DFT results

Q: What does r2SCAN give for Mn2FeAl3 (C2/m)?
A: The B0 is 110 GPa.

Task: estimate the PBEsol result for Ti3Fe4Sn (P4/mmm) (on the lattice of Ti3Fe4Ga).
Answer: calculated energy gap 0.0 eV

Q: What does r²SCAN+U+rVV10 give for K6Co3Br14 (P3)?
A: The volume per atom is 32 A^3/atom.

Q: What does r2SCAN give for CrRu3Ga2 (P4/mmm)?
A: The average Bader charge of Cr is 0.90 e, the average Bader charge of Ru is -0.65 e and the average Bader charge of Ga is 0.53 e.

Task: estimate the MACE-MPA-0 (machine-learned potential) result for ZrTa2TiSi2 (Cm) (remark: without LO-TO splitting).
Answer: ω_max(Γ) 312 cm-1

Task: estimate the vdW-DF-cx result for Co4Ni (Immm) (+1% biaxial strain in the (100) plane).
Answer: near-Fermi-level density of states (DOS, window half-width ≈ 0.2 eV) 1.116 states/eV per atom, spin polarization around the Fermi energy -71.81 % and maximum local spin moment 1.601 Bohr magnetons

Q: What does r2SCAN give for Ga3AlN4 (P-43m) (at 600 K)?
A: The lattice thermal conductivity is 51 W/mK, the κL (isotopically pure) is 53 W/mK, the κL at 100 nm grain size is 23 W/mK, the lattice contribution to the thermal diffusivity is 15 mm²/s, the ρc_v is 3.32 MJ/(m³ K) and the anharmonic phonon linewidth as a percentage of phonon frequency (weighted by heat capacity) is 0.85.

Task: estimate the r²SCAN+rVV10 result for LaPt4Ga6 (P-6m2).
Answer: shear modulus of elasticity 44 GPa and elastic modulus 120 GPa

Task: estimate the PBEsol result for a substitutional arsenic impurity at the tin site (next to 2 Ge, 1 Si and 1 Sn) in Sn3Ge3Si2 (Pm) (1 in 12).
Answer: near-Fermi-level density of states (DOS, window half-width ≈ 0.4 eV) 0.171 states/eV per atom

Q: What does EAM (force field) give for ZrTiPd (P4/nmm) (+1.6% biaxial strain in the (001) plane, other dimensions held) (remark: doubtful: it relaxed to a cell whose proportions differ from the given one's by over 8%)?
A: The E_strain is 7.891 meV per atom and the mean in-plane stress σ∥ (positive = tensile) is 4.017 GPa.

Q: What does r²SCAN+D3(BJ) give for In4Te2SeS (R3m)?
A: The formation energy per atom is -0.5 eV/atom.

Task: estimate the PBEsol result for MgCdZnWO6 (R3).
Answer: volume per atom 11 A^3/atom

Task: estimate the PET-OMAD-S (machine-learned potential) result for TiSi2C3 (Pmm2).
Answer: B0 192 GPa

Q: What does r2SCAN give for Ca5MgZn2 (I4/mcm)?
A: The intraband plasma frequency is 3.34 eV, the vF,rms is 3.79 ×10⁵ m/s, the ρ0 × λ is 18.2 ×10⁻¹⁶ Ω m², the minimum plasma frequency is 3.31 eV, the largest principal plasma frequency is 3.39 eV and the product of bulk resistivity and mean free path (ρ0λ) along the optimal axis is 18.1 ×10⁻¹⁶ Ω m².

Task: estimate the PBEsol result for Sr2YInAg2Se6 (Cm) (remark: without LO-TO splitting).
Answer: ω_max(Γ) 200 cm-1

Q: What does r2SCAN give for GaAl3BP5 (R3m) (-1% biaxial strain in the (0001) plane)?
A: The a is 3.712 Å, the unit-cell parameter c is 46.45 Å, the crystal density is 2.843 g cm⁻³, the mean NN distance is 2.234 Å, the shortest P–neighbor distance in the first coordination shell is 1.959 Å and the distance from P to its farthest first-shell neighbor is 2.372 Å.

Task: estimate the r2SCAN result for Ti2Cr4Al3C3 (C2/c).
Answer: stiffness coefficient c46 0.4 GPa

Q: What does r²SCAN+rVV10 give for La4IrTe2S (P2/m)?
A: The unscreened Drude plasma energy is 2.35 eV, the minimum unscreened plasma energy over polarizations is 1.85 eV, the lowest plasmon energy is 13.46 eV, the total solar absorptance of an opaque surface is 65 %, the fraction of daylight transmitted by a 10-nm-thick film is 56 % and the hyperbolic bandwidth is 0.00 eV.

Q: What does r2SCAN give for Hf8Rh3Ag (P4/mmm)?
A: The average Bader charge of Hf is 0.82 e, the average Bader charge of Rh is -1.64 e and the average Bader charge of Ag is -1.15 e.

Task: estimate the HSE06 + spin-orbit coupling result for valence-band holes in BiSbS3 (Pnma).
Answer: S (600 K, doping 1e+18 cm⁻³) 722 μV K⁻¹, S (600 K, doping 1e+19 cm⁻³) 524 μV K⁻¹, S (600 K, doping 1e+20 cm⁻³) 326 μV K⁻¹ and S (600 K, doping 1e+21 cm⁻³) 139 μV K⁻¹

Q: What does r²SCAN+rVV10 with HSE06 band edges give for Cl on S's site in 1T-ZrS2 (P-3m1) (remark: further charges may be stable)?
A: The (+/0) defect level above the top of the valence band is 1.66 eV and the donor ionization energy (+/0) is 0.02 eV.

Q: What does r²SCAN+U, with HSE06's ε∞ give for Gd3CuO6 (Amm2)?
A: The static εr is 15.

Task: estimate the r²SCAN+rVV10 result for NaTlCl4 (I41/a).
Answer: electron eff. mass (ab plane) 0.47 m₀ and effective mass of electrons along the crystallographic c axis 0.67 m₀

Task: estimate the r²SCAN+rVV10 result for Si0.16Se0.84 glass (remark: a learned potential made the glass).
Answer: mass per unit volume 3.725 g cm⁻³, Young's modulus E 10.685 GPa, average coordination number 2.323, average bond distance 2.322 Å and energy of formation -0.150 eV/atom